Formula; Symmetry; Functional; Result
Ba2GaGeAs; #11; r2SCAN+rVV10; "absolute value of the nuclear quadrupole coupling constant of germanium 17.9 MHz; highest ν_NQR(Ge) 2.74 MHz; electric field gradient Vzz at As -12.3 ×10²¹ V/m²; EFG asymmetry parameter η at the As site 0.95; absolute value of the nuclear quadrupole coupling constant of arsenic 92.4 MHz; highest ν_NQR(As) 52.6 MHz"
LaIrPdSn2; #129; DFT (r2SCAN); "absolute value of the nuclear quadrupole coupling constant of palladium 37.5 MHz; highest ν_NQR(Pd) 11.3 MHz"
NiV(BO3)2; #2; r2SCAN+U; "absolute value of the nuclear quadrupole coupling constant of vanadium 11.9 MHz; highest ν_NQR(V) 2.52 MHz; electric field gradient Vzz at B 2.81 ×10²¹ V/m²; EFG asymmetry parameter η at the B site 0.05; absolute value of the nuclear quadrupole coupling constant of boron 2.76 MHz; highest ν_NQR(B) 1.38 MHz"
SrCo2Ga; P63/mmc; DFT (r2SCAN); "absolute value of the nuclear quadrupole coupling constant of cobalt 20.6 MHz; highest ν_NQR(Co) 4.42 MHz; electric field gradient Vzz at Ga 14.5 ×10²¹ V/m²; EFG asymmetry parameter η at the Ga site 0.00; absolute value of the nuclear quadrupole coupling constant of gallium 60.1 MHz; highest ν_NQR(Ga) 30.1 MHz"